First-principles data

formula	symmetry	system	functional	longest distance from Hf to its first shell of neighbours [Å]	mean transverse strain [%]
Hf3TaN4	Pmm2	+2.25% uniaxial strain along [100]	r2SCAN	2.294	-0.460